First-principles data

| Formula | Space group | Functional | Wire grid polarizer contrast ratio at 365 nm [dB] | Wire-grid transmittance T at λ = 365 nm [%] |
|---|---|---|---|---|
| lanthanum silver oxide LaAg2O4 | #15 | Meep, on r2SCAN with the gap of HSE06 | 12.1 | 78 |